[r2SCAN+rVV10 and r2SCAN] titanium trisulfide (TiS3) [P2_1/m]: Fröhlich coupling constant α for electrons = 0.439, conduction-band polaron binding energy = 18 meV, electron-polaron mass m_pol = 0.96 m₀, Fröhlich α (holes) = 0.446, binding energy of the hole polaron = 18 meV
[r2SCAN+rVV10 and r2SCAN] SnH5C2PO3 [Cc]: Fröhlich coupling constant α for electrons = 4.28, conduction-band polaron binding energy = 180 meV, mean energy of the longitudinal polar phonons = 40 meV
[r²SCAN] CaTi2F10 [C2]: Fröhlich coupling constant α for electrons = 26.3, Fröhlich α (holes) = 20.0, mean energy of the longitudinal polar phonons = 45 meV
[r²SCAN] BaTiGe3O9 [P-6c2]: Fröhlich coupling constant α for electrons = 4.83, conduction-band polaron binding energy = 309 meV, Fröhlich α (holes) = 7.73, mean energy of the longitudinal polar phonons = 59 meV
[r2SCAN+rVV10 and r2SCAN] AgInGeSe4 [I-4]: Fröhlich coupling constant α for electrons = 0.487, conduction-band polaron binding energy = 9.9 meV, electron-polaron mass m_pol = 0.20 m₀, Fröhlich α (holes) = 0.899, binding energy of the hole polaron = 18 meV, hole polaron effective mass = 0.85 m₀
[r²SCAN] Sr6SnO8 [Fm-3m]: Fröhlich coupling constant α for electrons = 2.10, conduction-band polaron binding energy = 127 meV, electron-polaron mass m_pol = 0.60 m₀, Fröhlich α (holes) = 4.58, binding energy of the hole polaron = 287 meV